DFT results

We ran r²SCAN+rVV10 on PaMgI6 (space group C2/m) and found that its electron occupation of the 6d subshell per protactinium atom is 2.4, its electron occupation of the 5f subshell per protactinium atom is 1.9, its occupied Pa 5f band center relative to the valence band maximum is -0.89 eV, its electron occupation of the 5p subshell per iodine atom is 5.3 and its occupied I 5p band center relative to the valence band maximum is -2.66 eV.
We ran DFT (r2SCAN) on AlZn3Au4Ca2 (space group P-4m2) and found that its electron occupation of the 5d subshell per gold atom is 9.8, its mean energy of the filled gold 5d states measured from the Fermi level is -5.05 eV, its electron occupation of the 3d subshell per zinc atom is 10, its mean energy of the filled zinc 3d states measured from the Fermi level is -7.59 eV, its electron occupation of the 3p subshell per aluminum atom is 2.9 and its mean energy of the filled aluminum 3p states measured from the Fermi level is -3.11 eV.
When Ir3MnLa2 (space group R-3m) is calculated with DFT (r2SCAN), the electron occupation of the 5d subshell per iridium atom is 8.0 and the mean energy of the filled iridium 5d states measured from the Fermi level is -2.67 eV.
When ZrCo6Al5 (space group Cmmm) is calculated with DFT (r2SCAN), the electron occupation of the 4d subshell per zirconium atom is 3.3, the mean energy of the filled zirconium 4d states measured from the Fermi level is -3.05 eV, the electron occupation of the 3d subshell per cobalt atom is 8.0, the mean energy of the filled cobalt 3d states measured from the Fermi level is -2.02 eV, the electron occupation of the 3p subshell per aluminum atom is 2.4 and the mean energy of the filled aluminum 3p states measured from the Fermi level is -4.04 eV.